MoNa2O2Te2 in No. 15
functional: HSE06
unit cell volume (Z = 4): 792.5 Å³

PtBaSb in No. 187
functional: GGA-PBEsol
unit cell volume (3 atoms): 86.36 Å³

In2GaAlAs2P2 in Cm
functional: HSE06
unit cell volume (16 atoms): 387.3 Å³

defect chalcopyrite Ga2ZnS4
functional: r²SCAN
unit cell volume: 293.4 Å³
number of formula units Z: 2